Within r2SCAN+U, GdVP2O8 [C2] is found to have a vibrational entropy (50 K) of 12 J/(mol K), a vibrational entropy (100 K) of 48 J/(mol K), a vibrational entropy (200 K) of 126 J/(mol K), a vibrational entropy (298 K) of 196 J/(mol K), a vibrational entropy (600 K) of 356 J/(mol K) and a vibrational entropy (1000 K) of 496 J/(mol K).